Pb<sub>6</sub>Se<sub>3</sub>S<sub>2</sub> [No. 12] was studied in r²SCAN, where its unit-cell volume equals 649.1 Å³ and its number of atoms in the cell equals 22. InGaSbAs [No. 6] was studied in PET-MAD-S 1.6 (machine-learned potential), where its unit-cell volume equals 458.9 Å³, its number of atoms in the cell equals 16 and its volume per atom equals 28.68 Å³. zinc-blende GeC was studied in LDA, where its unit-cell volume (8 atoms) equals 93.93 Å³. Zr<sub>4</sub>Au<sub>4</sub>AlGa<sub>3</sub> intermetallic [No. 215] was studied in HSE, where its unit-cell volume (12 atoms) equals 245.6 Å³ and its volume per atom equals 20.46 Å³. the cobalt gallium germanide Co<sub>6</sub>GaGe [No. 187] was studied in r²SCAN, where its unit-cell volume equals 91.20 Å³ and its number of formula units Z equals 1. Within r²SCAN, Sc<sub>4</sub>NiPd<sub>3</sub> intermetallic [No. 229] is found to have a unit-cell volume of 277.8 Å³ and a number of formula units Z of 2. Within r²SCAN, Li6VBr7Cl [I4mm] is found to have a unit-cell volume (Z = 2) of 636.6 Å³ and a volume per atom of 21.22 Å³. the barium platinum antimonide BaPt<sub>2</sub>Sb<sub>2</sub> [No. 12] was studied in r²SCAN, where its unit-cell volume (Z = 4) equals 487.4 Å³. the lithium yttrium gallium oxide LiY<sub>2</sub>GaO [No. 123] was studied in r²SCAN, where its unit-cell volume (Z = 1) equals 89.85 Å³. Within r²SCAN, the rubidium palladium chromium sulfide Rb<sub>2</sub>PdCr<sub>9</sub>S<sub>16</sub> [No. 1] is found to have a unit-cell volume (28 atoms) of 534.8 Å³ and a volume per atom of 19.10 Å³. Within GGA-PBEsol, TiPtNiAl [F-43m] is found to have a unit-cell volume (16 atoms) of 220.0 Å³. the cesium lithium iodide CsLiI<sub>2</sub> [No. 129] was studied in GGA-PBEsol, where its unit-cell volume equals 320.0 Å³, its number of formula units Z equals 2 and its volume per atom equals 40.00 Å³. Rb4H4Te2O10·10H2O [P-1] was studied in r²SCAN, where its unit-cell volume equals 527.5 Å³, its number of formula units Z equals 1 and its volume per atom equals 10.55 Å³. Within PBE+D3(BJ), B8 BaO is found to have a unit-cell volume (Z = 2) of 82.77 Å³. Within r²SCAN, Ca<sub>2</sub>Mg<sub>3</sub>Cu intermetallic [No. 194] is found to have a unit-cell volume of 299.6 Å³, a number of atoms in the cell of 12 and a volume per atom of 24.97 Å³. CdO [F-43m] was studied in PET-OMat-S (machine-learned potential), where its unit-cell volume equals 136.7 Å³ and its number of atoms in the cell equals 8. ZnAsSe<sub>2</sub>S [No. 2] was studied in MACE-MPA-0+D3(BJ) (machine-learned potential), where its unit-cell volume (10 atoms) equals 223.3 Å³. Within EAM (force field), Fe<sub>3</sub>Pt<sub>2</sub>Pd<sub>3</sub> intermetallic [No. 115] is found to have a unit-cell volume (Z = 1) of 107.2 Å³. Within AM05, VHg intermetallic [No. 166] (remark: not the ground state) is found to have a unit-cell volume (hexagonal axes) of 100.9 Å³ and a number of formula units Z of 3. Within MACE-MPA-0 (machine-learned potential), the cobalt nickel ruthenium silicide Co<sub>2</sub>NiRuSi<sub>8</sub> [No. 25] is found to have a unit-cell volume (12 atoms) of 163.5 Å³. Within r²SCAN, the rhodium telluride Rh<sub>2</sub>Te<sub>3</sub> [No. 167] is found to have a unit-cell volume (hexagonal axes, 30 atoms) of 695.4 Å³. β′-AuZn was studied in PBE+D4, where its unit-cell volume (Z = 1) equals 31.08 Å³. Within r²SCAN, the calcium scandium sulfide CaSc<sub>4</sub>S<sub>6</sub> [No. 63] is found to have a unit-cell volume (Z = 4) of 865.0 Å³ and a volume per atom of 19.66 Å³. Within r²SCAN, Sr<sub>2</sub>PtTeO<sub>6</sub> [No. 12] is found to have a unit-cell volume of 277.8 Å³ and a number of atoms in the cell of 20. the lanthanum indium carbide La<sub>9</sub>In<sub>3</sub>C<sub>2</sub> [No. 164] was studied in r²SCAN+rVV10, where its unit-cell volume equals 413.1 Å³ and its number of atoms in the cell equals 14. Mg<sub>2</sub>Zn<sub>2</sub>S<sub>3</sub>Te [No. 65] was studied in MS-PBEl, where its unit-cell volume equals 305.3 Å³ and its number of atoms in the cell equals 16. Al<sub>5</sub>NAs<sub>3</sub>Sb [No. 8] was studied in GGA-PBEsol, where its unit-cell volume equals 437.3 Å³ and its number of formula units Z equals 2. the indium aluminum arsenide InAl<sub>2</sub>As<sub>3</sub> [No. 119] was studied in GFN1-xTB (tight binding) (remark: doubtful: it relaxed to a cell whose proportions differ from the given one's by over 8%), where its unit-cell volume (12 atoms) equals 276.2 Å³. La<sub>6</sub>PoO<sub>12</sub> [No. 148] was studied in r²SCAN, where its unit-cell volume (hexagonal axes) equals 943.9 Å³, its number of atoms in the cell equals 57 and its volume per atom equals 16.56 Å³. Within vdW-DF3-opt2, ScZr2N3 [P-3m1] is found to have a unit-cell volume (Z = 1) of 70.65 Å³ and a volume per atom of 11.78 Å³. Within r²SCAN, the titanium vanadium nickel silicide TiVNi<sub>2</sub>Si<sub>2</sub> [No. 11] is found to have a unit-cell volume (Z = 2) of 150.5 Å³ and a volume per atom of 12.54 Å³. Cs<sub>2</sub>PbBrI<sub>3</sub> [No. 71] was studied in GGA-PBEsol, where its unit-cell volume equals 690.5 Å³ and its number of atoms in the cell equals 14.